First-principles data

formula; symmetry; functional; remark; K/G; P-wave velocity V_P [km/s]; speed of sound (transverse waves) [km/s]; mean sound velocity v_m [km/s]; Debye temperature (Θ_D) [K]; κ_L,min [W/m-K]
CaTiIr2Al; I-4m2; r2SCAN meta-GGA; metallic, and in good metals electrons carry most of the heat; 3.36; 4.60; 2.13; 2.39; 269; 0.70
monoclinic Sn9Mg2O13; C2/m; r2SCAN meta-GGA; metallic, and in good metals electrons carry most of the heat; 1.42; 4.20; 2.54; 2.80; 337; 0.84